First-principles data

At the r2SCAN level, orthorhombic RuGdB2 (Pnma) shows an energy above hull of 11 meV/atom, a cohesive energy of 6.26 eV/atom, a states at Fermi level of 0.57 per eV per atom, an unenhanced Sommerfeld coefficient of 5.36 mJ/(mol K²) and a density of 9.20 g/cm³.
At the r2SCAN level, rhombohedral Ni9Sc2La (R-3m) shows an energy above hull of 0.0 meV/atom, a cohesive energy of 4.86 eV/atom, a states at Fermi level of 0.83 per eV per atom, an unenhanced Sommerfeld coefficient of 23.5 mJ/(mol K²) and a density of 7.70 g/cm³.
According to r2SCAN, tetragonal AlAu5Cu4 (P4/mmm) has an energy above hull of 20 meV/atom, a cohesive energy of 3.75 eV/atom, a states at Fermi level of 0.28 per eV per atom, an unenhanced Sommerfeld coefficient of 6.6 mJ/(mol K²), a density of 14.23 g/cm³ and a formation energy with spin-orbit coupling of -0.133 eV/atom.
According to r2SCAN, monoclinic GaPd2Mg8 (Cm) has an energy above hull of 23 meV/atom, a cohesive energy of 2.58 eV/atom, a states at Fermi level of 0.28 per eV per atom, an unenhanced Sommerfeld coefficient of 7.2 mJ/(mol K²) and a density of 3.74 g/cm³.
At the r2SCAN level, Zr4Nb2C3As3 (C2/c) shows an energy above hull of 33 meV/atom, a cohesive energy of 6.61 eV/atom, a states at Fermi level of 0.30 per eV per atom, an unenhanced Sommerfeld coefficient of 8.6 mJ/(mol K²) and a density of 7.16 g/cm³.
At the r2SCAN level, orthorhombic AuLaCa2 (Cmcm) shows an energy above hull of 55 meV/atom, a cohesive energy of 3.32 eV/atom, a states at Fermi level of 0.99 per eV per atom, an unenhanced Sommerfeld coefficient of 9.32 mJ/(mol K²), a density of 5.18 g/cm³ and a formation energy with spin-orbit coupling of -0.457 eV/atom.
At the r2SCAN level, monoclinic NbTa5C6 (C2/m) shows an energy above hull of 5 meV/atom, a cohesive energy of 8.34 eV/atom, a states at Fermi level of 0.28 per eV per atom, an unenhanced Sommerfeld coefficient of 8.0 mJ/(mol K²), a density of 13.3 g/cm³ and a formation energy with spin-orbit coupling of -0.675 eV/atom.
At the r2SCAN level, HfCrSi (P4/nmm) shows an energy above hull of 0.0 meV/atom, a cohesive energy of 5.45 eV/atom, a states at Fermi level of 0.40 per eV per atom, an unenhanced Sommerfeld coefficient of 2.85 mJ/(mol K²), a density of 8.93 g/cm³ and a formation energy with spin-orbit coupling of -0.610 eV/atom.
At the r2SCAN level, orthorhombic PtPd6Mo (Amm2) shows an energy above hull of 74 meV/atom, a cohesive energy of 4.54 eV/atom, a states at Fermi level of 0.82 per eV per atom, an unenhanced Sommerfeld coefficient of 15.52 mJ/(mol K²), a density of 12.92 g/cm³ and a formation energy with spin-orbit coupling of -0.054 eV/atom.
According to r2SCAN, orthorhombic FeV11 (Immm) has an energy above hull of 8 meV/atom, a cohesive energy of 4.70 eV/atom, a states at Fermi level of 1.20 per eV per atom, an unenhanced Sommerfeld coefficient of 34.1 mJ/(mol K²) and a density of 6.52 g/cm³.
At the r²SCAN+U level, cubic Ni4Cu3BiO12 (Im-3) shows an energy above hull of 22 meV/atom, a states at Fermi level of 0.18 per eV per atom, an unenhanced Sommerfeld coefficient of 8.4 mJ/(mol K²), a density of 7.25 g/cm³ and a formation energy with spin-orbit coupling of -0.897 eV/atom.
At the r2SCAN level, SrAg6Sn6 (Immm) shows an energy above hull of 71 meV/atom, a cohesive energy of 3.04 eV/atom, a states at Fermi level of 0.31 per eV per atom, an unenhanced Sommerfeld coefficient of 9.6 mJ/(mol K²), a density of 8.18 g/cm³ and a formation energy with spin-orbit coupling of -0.072 eV/atom.
According to r2SCAN, tetragonal Rh3ScLa2Sb4 (P-4m2) has an energy above hull of 106 meV/atom, a cohesive energy of 4.83 eV/atom, a states at Fermi level of 0.44 per eV per atom, an unenhanced Sommerfeld coefficient of 10.5 mJ/(mol K²), a density of 8.06 g/cm³ and a formation energy with spin-orbit coupling of -0.984 eV/atom.
According to r2SCAN, orthorhombic SnAu5Y6 (Cmmm) has an energy above hull of 65 meV/atom, a cohesive energy of 4.64 eV/atom, a states at Fermi level of 0.55 per eV per atom, an unenhanced Sommerfeld coefficient of 15.5 mJ/(mol K²), a density of 9.56 g/cm³ and a formation energy with spin-orbit coupling of -0.903 eV/atom.
According to r2SCAN, tetragonal Zn4ScSr3 (P4/mmm) has an energy above hull of 100 meV/atom, a cohesive energy of 2.10 eV/atom, a states at Fermi level of 0.63 per eV per atom, an unenhanced Sommerfeld coefficient of 11.92 mJ/(mol K²) and a density of 4.56 g/cm³.
At the r²SCAN+rVV10 level, monoclinic La4SI5 (C2/m) shows an energy above hull of 0.0 meV/atom, a cohesive energy of 4.50 eV/atom, a states at Fermi level of 0.29 per eV per atom, an unenhanced Sommerfeld coefficient of 6.9 mJ/(mol K²), a density of 5.63 g/cm³ and a formation energy with spin-orbit coupling of -1.760 eV/atom.
According to r2SCAN, orthorhombic Sn2RhSc8 (Immm) has an energy above hull of 77 meV/atom, a cohesive energy of 4.52 eV/atom, a states at Fermi level of 0.68 per eV per atom, an unenhanced Sommerfeld coefficient of 17.6 mJ/(mol K²), a density of 4.74 g/cm³ and a formation energy with spin-orbit coupling of -0.506 eV/atom.
According to r2SCAN, monoclinic Al2Ga4Ba3 (C2/m) has an energy above hull of 32 meV/atom, a cohesive energy of 3.20 eV/atom, a states at Fermi level of 0.47 per eV per atom, an unenhanced Sommerfeld coefficient of 10.08 mJ/(mol K²) and a density of 4.86 g/cm³.
According to r2SCAN, monoclinic Ga2RuLa2 (C2/m) has an energy above hull of 56 meV/atom, a cohesive energy of 4.56 eV/atom, a states at Fermi level of 0.45 per eV per atom, an unenhanced Sommerfeld coefficient of 5.30 mJ/(mol K²) and a density of 7.40 g/cm³.
At the r2SCAN level, rhombohedral ZnIr2Sr (R-3m) shows an energy above hull of 66 meV/atom, a cohesive energy of 4.69 eV/atom, a states at Fermi level of 0.73 per eV per atom, an unenhanced Sommerfeld coefficient of 6.84 mJ/(mol K²), a density of 9.79 g/cm³ and a formation energy with spin-orbit coupling of -0.307 eV/atom.
According to r²SCAN+rVV10, tetragonal Au4AgSr2Sb3 (P-4m2) has an energy above hull of 74 meV/atom, a cohesive energy of 3.62 eV/atom, a states at Fermi level of 0.32 per eV per atom, an unenhanced Sommerfeld coefficient of 7.6 mJ/(mol K²), a density of 9.79 g/cm³ and a formation energy with spin-orbit coupling of -0.554 eV/atom.
At the r2SCAN level, tetragonal GaPtPd2 (P4/mbm) shows an energy above hull of 14 meV/atom, a cohesive energy of 4.66 eV/atom, a states at Fermi level of 0.63 per eV per atom, an unenhanced Sommerfeld coefficient of 5.96 mJ/(mol K²), a density of 13.41 g/cm³ and a formation energy with spin-orbit coupling of -0.470 eV/atom.
According to r²SCAN+rVV10, Ni2CrSe6 (C2/m) has an energy above hull of 39 meV/atom, a cohesive energy of 3.73 eV/atom, a states at Fermi level of 0.31 per eV per atom, an unenhanced Sommerfeld coefficient of 6.48 mJ/(mol K²) and a density of 5.98 g/cm³.
At the r2SCAN level, SrCa2Ge4 (Immm) shows an energy above hull of 33 meV/atom, a cohesive energy of 3.71 eV/atom, a states at Fermi level of 0.37 per eV per atom, an unenhanced Sommerfeld coefficient of 6.09 mJ/(mol K²) and a density of 4.36 g/cm³.